First-principles data

| Formula | Space group | Case | Theory | Remark | Result |
|---|---|---|---|---|---|
| cubic SrCl2(110)/hexagonal LaSeF(10-10) heterointerface, coincidence cell 2 | - | - | r2SCAN+rVV10 with HSE06 band edges | - | E_v(SrCl2) - E_v(LaSeF) -2.05 eV; E_c(SrCl2) - E_c(LaSeF) 2.15 eV |
| tetragonal Y4Au3Li | P4/mmm, No. 123 | +2.4% (001) biaxial strain, out-of-plane dimension fixed | PBEsol | without LO-TO splitting | top zone-centre optical mode 303 cm-1 |
| PuNi3-type GdFe3 | - | - | r²SCAN | - | (ρλ)_max (worst transport axis) 26.9 ×10⁻¹⁶ Ω m²; transport spin polarisation -67 % |
| trigonal SnMo3Se3Te5 | P3m1, No. 156 | - | LDA+SOC | - | density of states within about 0.4 eV of the Fermi energy 0.253 states/eV per atom |
| tetragonal Sr2La2Mn4O11 | I4/mmm, No. 139 | - | r2SCAN+U | - | Sr 4d PDOS at E_F (states/eV/Sr atom) 0.002; La 5d PDOS at E_F (states/eV/La atom) 0.001; La 4f PDOS at E_F (states/eV/La atom) 0.001; Mn 3d PDOS at E_F (states/eV/Mn atom) 0.16; O 2p PDOS at E_F (states/eV/O atom) 0.047 |
| cubic NiIr2Se4 | Fd-3m, No. 227 | - | r²SCAN | - | density of states at the Fermi energy including spin-orbit interaction 0.56 per eV per atom |
| orthorhombic Sc2Ag2Ga3 | Cmcm, No. 63 | - | r²SCAN | - | (ρλ)_max (worst transport axis) 28.9 ×10⁻¹⁶ Ω m² |
| monoclinic Ag2CdSiTeSe3 | Cm, No. 8 | P on the Si site, at the chemical potential limit most favorable to the defect | r2SCAN+rVV10 with HSE06 band edges | further charges may be stable | energy of formation for net charge +1 with the electron chemical potential at the VBM 0.22 eV; energy of formation for net charge 0 with the electron chemical potential at the VBM 1.08 eV; energy of formation for net charge -1 with the electron chemical potential at the VBM 1.92 eV |
| Ca3Ga5 | Cmcm | - | r2SCAN with spin–orbit coupling | The undoped crystal's own electrons and holes change the coefficient by 10 μV/K or more up to 10²¹ per cm³ at 300 K, up to 10²¹ at 600 K and up to 10²¹ at 900 K, and the second set's often at heavier doping and lower temperature too. Those values hang on the overlap, and on giving electrons and holes the same relaxation time. r2SCAN can close a real gap. HSE06 gives these bands no gap | intrinsic electrical conductivity in the a direction divided by the relaxation time at 300 K 310 ×10¹⁸ per Ω m s; intrinsic electrical conductivity in the a direction divided by the relaxation time at 600 K 300 ×10¹⁸ per Ω m s; intrinsic electrical conductivity in the a direction divided by the relaxation time at 900 K 300 ×10¹⁸ per Ω m s; intrinsic σ/τ along b at 300 K 85 ×10¹⁸ per Ω m s; intrinsic σ/τ along b at 600 K 86 ×10¹⁸ per Ω m s; intrinsic σ/τ along b at 900 K 87 ×10¹⁸ per Ω m s |
| B1 CrN | - | - | BEEF-vdW | the same as without the splitting, since it is a metal in BEEF-vdW | top Γ-point phonon frequency ν_max with the long-range dipole-dipole (LO-TO) correction 519 cm-1 |
| rhombohedral BaYSe2 | R-3m, No. 166 | - | r2SCAN+rVV10 | - | electron occupation of the 5p subshell per barium atom 6.0; barycentre of the filled part of the Ba 5p band referenced to the Fermi energy -14.50 eV; electron occupation of the 4d subshell per yttrium atom 2.1; electron occupation of the 4p subshell per selenium atom 5.0; barycentre of the filled part of the Se 4p band referenced to the Fermi energy -4.44 eV |
| monoclinic Y(OH)2Br | P2_1/m, No. 11 | - | r2SCAN+rVV10 | - | hull distance 0.0 meV atom⁻¹; cohesive energy (E_coh) 4.93 eV per atom; crystallographic density D_x 4.49 g/cm3 |
| Dy2Cu2In | P4/mbm | - | r²SCAN | - | reflectance at 450 nm 47 %; reflectance at 550 nm 44 %; reflectance at 633 nm 53 %; reflectance at 650 nm 54 % |
| Ni4Pt7Al | P-1 | - | r²SCAN | - | spontaneous magnetization 0.35 T; spin polarization at the Fermi level -54 % |
| tetragonal CsAgCdTe2 | I-4m2, No. 119 | - | PBEsol | doubtful | static ε_r 13 |
| monoclinic Cu10Te4S13 | Cm, No. 8 | Nb on the Te site, Wyckoff position 2a at (0.7, 0, 0.47), chemical potentials most favourable to the defect | r2SCAN with HSE06 band edges | further charges may be stable | energy of formation for net charge +1 with the electron chemical potential at the VBM 1.84 eV; energy of formation for net charge 0 with the electron chemical potential at the VBM 2.95 eV |